Computed values

Formula	System	Theory	Remark	Et − EV, vertical transition +2 → +1 [eV]	+2 → +1 charge transition level below the conduction band bottom, atoms fixed in the relaxed structure of charge state +2 [eV]	Et − EV, vertical transition 0 → +1 [eV]	0 → +1 charge transition level below the conduction band bottom, atoms fixed in the relaxed structure of charge state 0 [eV]	Et − EV, vertical transition 0 → -1 [eV]	0 → -1 charge transition level below the conduction band bottom, atoms fixed in the relaxed structure of charge state 0 [eV]
Si40N40O20 glass	Cu_i defect, site-averaged	hybrid DFT (HSE06)	this method missed its lab check in oxides; a learned potential made the glass	1.47	3.34	1.37	3.31	4.30	0.39